With r2SCAN+U, we obtain for CaMn2PuO6 (Cm) a magnitude of the Mn quadrupole coupling constant of 4.88 MHz and a highest Mn NQR frequency of 1.39 MHz.

With r2SCAN+U, we obtain for KMnMo2O8 (P-1) a magnitude of the Mn quadrupole coupling constant of 20.9 MHz, a highest Mn NQR frequency of 6.26 MHz, a principal component of the electric field gradient at the molybdenum site of -2.37 ×10²¹ V/m², an electric field gradient asymmetry η at the molybdenum nucleus of 0.39, a magnitude of the Mo quadrupole coupling constant of 1.26 MHz and a highest Mo NQR frequency of 0.368 MHz.

With r2SCAN+rVV10, we obtain for SrAuCrTe3 (P2_1/m) a magnitude of the Cr quadrupole coupling constant of 2.57 MHz and a highest Cr NQR frequency of 1.43 MHz.

With r2SCAN, we obtain for Ca2Ir5Ga4 (Fmmm) a magnitude of the Ga quadrupole coupling constant of 48.5 MHz and a highest Ga NQR frequency of 26.0 MHz.

With r2SCAN, we obtain for MoNiRhPt (I-4m2) a magnitude of the Ni quadrupole coupling constant of 12.4 MHz, a highest Ni NQR frequency of 6.21 MHz and an electric field gradient asymmetry η at the rhodium nucleus of 0.00.

With r2SCAN, we obtain for Zr2CrRh (P4/mmm) a magnitude of the Cr quadrupole coupling constant of 8.29 MHz, a highest Cr NQR frequency of 4.15 MHz, a principal component of the electric field gradient at the rhodium site of -5.04 ×10²¹ V/m² and an electric field gradient asymmetry η at the rhodium nucleus of 0.00.

Calculations on CrZr3S6 (R-3) with r2SCAN yield a magnitude of the S quadrupole coupling constant of 4.84 MHz and a highest S NQR frequency of 2.69 MHz.

Calculations on CaPd2Ga3 (P6/mmm) with r2SCAN yield a magnitude of the Ga quadrupole coupling constant of 31.9 MHz and a highest Ga NQR frequency of 16.6 MHz.

With r2SCAN+rVV10, we obtain for Ba8Sb3AsI4 (R-3m) a magnitude of the As quadrupole coupling constant of 23.7 MHz and a highest As NQR frequency of 11.8 MHz.

Calculations on rubidium tetrachloroplatinate (P4/mmm) with r2SCAN+rVV10 yield a magnitude of the Cl quadrupole coupling constant of 38.5 MHz and a highest Cl NQR frequency of 19.3 MHz.

With r2SCAN+U, we obtain for Ba2PuTaO6 (C2/m) a magnitude of the Ta quadrupole coupling constant of 137 MHz and a highest Ta NQR frequency of 28.8 MHz.

Calculations on LiUBr2Cl4 (C2) with r2SCAN+rVV10 yield a magnitude of the Br quadrupole coupling constant of 84.6 MHz and a highest Br NQR frequency of 45.3 MHz.

Calculations on Sr2Ir2Al (C2/c) with r2SCAN yield a magnitude of the Al quadrupole coupling constant of 10.9 MHz and a highest Al NQR frequency of 3.01 MHz.

With r2SCAN+rVV10, we obtain for NbAsSe5 (P2_1/m) a magnitude of the As quadrupole coupling constant of 20.5 MHz and a highest As NQR frequency of 11.6 MHz.

Calculations on C8H9NO5S (P-1) with r2SCAN+rVV10 yield a magnitude of the S quadrupole coupling constant of 38.7 MHz and a highest S NQR frequency of 21.7 MHz.

Calculations on BaCuAs2 (Cmcm) with r2SCAN yield a magnitude of the Cu quadrupole coupling constant of 3.21 MHz and a highest Cu NQR frequency of 1.65 MHz.

Calculations on Mg3IrIn3Ge2 (P-62m) with r2SCAN yield a magnitude of the In quadrupole coupling constant of 153 MHz, a highest In NQR frequency of 24.3 MHz and an electric field gradient asymmetry η at the germanium nucleus of 0.00.

With r2SCAN, we obtain for Rb2NaTlF6 (C2/m) a magnitude of the Na quadrupole coupling constant of 0.127 MHz, a highest Na NQR frequency of 0.064 MHz, a principal component of the electric field gradient at the thallium site of 0.47 ×10²¹ V/m² and an electric field gradient asymmetry η at the thallium nucleus of 0.50.

Calculations on AgInZrBr6 (P-31c) with r2SCAN+rVV10 yield a magnitude of the Br quadrupole coupling constant of 91.3 MHz and a highest Br NQR frequency of 51.2 MHz.

With r2SCAN+rVV10, we obtain for La5AlS4 (I4/m) a magnitude of the S quadrupole coupling constant of 0.861 MHz and a highest S NQR frequency of 0.481 MHz.

With r2SCAN, we obtain for Ca2Cu3Si (R-3m) a magnitude of the Cu quadrupole coupling constant of 13.8 MHz, a highest Cu NQR frequency of 6.89 MHz, a principal component of the electric field gradient at the silicon site of 3.03 ×10²¹ V/m² and an electric field gradient asymmetry η at the silicon nucleus of 0.00.

With r2SCAN, we obtain for Ca2Pt3Cu (P6_3/mmc) a magnitude of the Cu quadrupole coupling constant of 28.6 MHz and a highest Cu NQR frequency of 14.3 MHz.